Simulation summary

At the PET-OMat-S (machine-learned potential) level, double perovskite Ba2MgMoO6 shows a cell volume V of 548.5 Å³ and a number of atoms in the cell of 40.

According to DFT (LDA), Al2SSe (space group P21/m) has a volume of the unit cell of 180.0 Å³ and a number of formula units Z of 2.

According to r²SCAN+rVV10, rhombohedral tin telluride has a cell volume (hexagonal axes, 6 atoms) of 191.6 Å³.

According to PET-OMat-S (machine-learned potential), CoMnNiPt (space group Pmmm) has a cell volume V of 50.07 Å³ and a number of formula units Z of 1.

At the optB88-vdW level, N2TaW (space group P-6m2) shows a unit cell volume (Z = 1) of 42.83 Å³.

According to PBE0-1/3, O4PtSe (space group Cmcm) has a unit cell volume (24 atoms) of 281.5 Å³.

According to r²SCAN+D3(BJ)-ATM, AlAs6Ga2In3 (space group C222) has a volume of the unit cell of 605.4 Å³ and a number of atoms in the cell of 24.

According to DFT (r2SCAN), NbRh2 (space group Fd-3m) has a unit-cell volume (Z = 8) of 370.5 Å³.

At the DFT (PBE) level, Al3AsSb2 (space group I-4m2) shows a unit cell volume (Z = 2) of 334.8 Å³.

According to DFT (r2SCAN), Ca2O5Ru (space group P-1) has a conventional cell volume of 207.8 Å³, a number of atoms in the cell of 16 and a volume per atom of 12.99 Å³.

According to DFT (r2SCAN), Mo2N6Ti3 (space group R-3m) has a cell volume (hexagonal axes, Z = 3) of 341.6 Å³.

According to DFT (r2SCAN), AgTiF5 (space group Imma) has a conventional cell volume of 482.2 Å³ and a number of formula units Z of 4.

According to DFT (PBEsol), NaPSe2 (space group R-3m) has a cell volume (hexagonal axes, 12 atoms) of 253.5 Å³.

According to DFT (r2SCAN), AuMgPtTi (space group F-43m) has a volume of the conventional unit cell (16 atoms) of 261.6 Å³.

According to DFT (LDA), tungsten tetrafluoride (space group I4/mmm) has a cell volume (Z = 2) of 114.5 Å³.

At the DFT (PBEsol) level, AlFe3Mn2 (space group P4/mmm) shows a cell volume (6 atoms) of 66.05 Å³.